Simulation summary

Formula; Symmetry; Method; Result
monoclinic C15H8F5NO3; P21, #4; r2SCAN+rVV10; effective electron mass in the b direction 3.3 m0
rhombohedral Rb1 Sm1 Te2; R-3m, #166; r2SCAN+rVV10; "m_n* parallel to the (001) plane 0.42 m0; electron effective mass m_e* along the c direction 0.72 m0"